Computed values

r2SCAN run on Ag2CoRb3H9 (R-3m, no. 166) finished: electrons per atom (filled shells, H 1s) = 1.4, band centre from the Fermi level (filled shells, H 1s) = -3.52 eV
WC run on Zn3HgS3Se (P3m1, no. 156) (remark: doubtful: the gap is so narrow that the bands may be crossed or inverted) finished: calculated smallest direct gap = 0.111 eV
r2SCAN+rVV10 with HSE06 band edges run on AgInS2(101) on top of PbSe(100) finished: valence offset (film less substrate) = -0.46 eV
r2SCAN+rVV10 run on AcHI2 (R3m, no. 160) finished: field gradient Vzz (Ac) = 13.8 ×10²¹ V/m², field gradient's asymmetry (Ac) = 0.00, field gradient Vzz (H) = -0.32 ×10²¹ V/m², field gradient's asymmetry (H) = 0.00, quadrupole coupling size (H) = 0.022 MHz, highest NQR line (H) = 0.017 MHz